First-principles data

At the r2SCAN+rVV10 level, C7H3BaNO4 (C2/c) shows an average atomic basin volume of barium from Bader analysis of 24.7 Å3, an average atomic basin volume of carbon from Bader analysis of 8.1 Å3, an average atomic basin volume of oxygen from Bader analysis of 16.5 Å3, an average atomic basin volume of nitrogen from Bader analysis of 14.4 Å3 and an average atomic basin volume of hydrogen from Bader analysis of 5.9 Å3.

At the HSE06+D3 level, phosphorus pentoxide (P6_3/mmc) shows a density of 2.256 g/cm^3, a nearest-neighbor distance averaged over all atoms of 1.453 Å, a cell length a of 5.287 Å, a c of 8.632 Å and a mean radius of the first coordination shell around the phosphorus site of 1.454 Å. As measured, P2O5 (phase not stated) has a density of 2300 kg/m³, or 2.3 g/cm³ (298 K).